DFT results

Within GGA-PBEsol, tetragonal SrAg2As2 in I4/mmm, #139 is found to have an electrical resistivity of a square nanowire 8 nm wide at 300 K of 92.4 micro-ohm cm.
Within r²SCAN+rVV10, from the optical spectrum, tetragonal BaMg4Si2 in P4_2/mnm, #136 is found to have an ωp,intra of 3.07 eV.
Within r²SCAN, rhombohedral Cs5K2Pb8 in R-3m, #166 is found to have a crystal density of 5.63 g/cc, an energy above the convex hull of competing phases of 45 meV per atom, a cohesive energy of the solid of 2.18 eV per atom and a DOS at the Fermi level of 0.43 per eV per atom.
orthorhombic TaOBr2 in Pmmn, #59 (temperature: 300) was studied in r²SCAN+rVV10, where its highest directional κL at 300 K (r2SCAN+vdW) equals 12.7 W/(m K), its average LTC at 300 K excluding isotope scattering, from r2SCAN Boltzmann transport calculations equals 8.10 W/(m K), its relative weight of four-phonon processes in the scattering of heat-conducting phonons at 300 K (r2SCAN Boltzmann transport) equals 12 %, its mean free path above which phonons carry half of the heat at 300 K (Boltzmann transport, r²SCAN) equals 22.9 nm, its κph,a (300 K, r2SCAN BTE) equals 0.64 W/(m K) and its lattice thermal conductivity along the b axis at 300 K (BTE, r2SCAN) equals 12.73 W/(m K).
Within r²SCAN, K2NiF4-type Ba2PbO4 is found to have a crystal density of 7.29 g/cc, an energy above the convex hull of competing phases of -23 meV per atom and a cohesive energy of the solid of 4.82 eV per atom. Measurements on it find a density of 7.34 g/cm³ (tetragonal).
Within PET-OMAD-S (machine-learned potential), rhombohedral Pb3CdS4 in R-3m, #166 is found to have a polycrystalline shear modulus in the Voigt-Reuss-Hill approximation of 23.52 GPa, a VRH-averaged elastic modulus E of 62.34 GPa, an elastic constant C11 of 84.82 GPa, an elastic constant C12 of 44.70 GPa, an elastic constant C13 of 47.96 GPa and an elastic constant C33 of 84.91 GPa.
rhombohedral Zr2ScB6 in R-3m, #166 was studied in TPSS (remark: doubtful: it includes the strain energy of another functional's geometry), where its enthalpy of mixing ΔH_mix from the P6/mmm end members ZrB2 and ScB2 equals -8.692 meV per atom.
Within GW (G0W0@PBE), antifluorite Na2S (at 6 GPa) is found to have a calculated VBM–CBM gap of 4.9 eV.
Within r²SCAN, hexagonal CoWN2 in P6_3/mmc, #194 is found to have a largest atomic magnetic moment of 2.27 μ_B, a magnetisation μ0M of 0.00 T, an abs(P(EF)) of 0.0 % and an energy change from FM to the most stable non-FM ordering of -71 meV per magnetic atom.
sanmartinite (ZnWO4) was studied in r²SCAN+rVV10, where its crystal density equals 8.00 g/cc, its energy above the convex hull of competing phases equals -74 meV per atom and its cohesive energy of the solid equals 5.76 eV per atom. In the lab, it shows a density of 7.8 g/cm³ (experimental density).
GaP was studied in GW (G0W0@PBEsol), where its calculated lowest direct bandgap equals 2.741 eV. As measured, GaP (F-43m) has a smallest direct gap of 2.76 eV (E0 transition).
Within r²SCAN, orthorhombic Li3NbO4 in Pmn2_1, #31 is found to have a high-frequency dielectric constant ε∞ (r2SCAN) of 3.07.